Computed values

When AuAlS₂ [P4₂/m] is calculated with r²SCAN+rVV10 (remark: doubtful: it includes the strain energy of another functional's geometry), the enthalpy of formation is -0.79 eV per atom. We ran PET-OMAD-S (machine-learned potential) on Al2TeSSe [Cc] and found that its enthalpy of formation is -0.72 eV per atom. We ran r2SCAN on Ti2ZnIn [P4/mmm] and found that its enthalpy of formation is -0.28 eV per atom. When CsCu₃SSe [P3m1] is calculated with PBEsol, the enthalpy of formation is -0.45 eV per atom.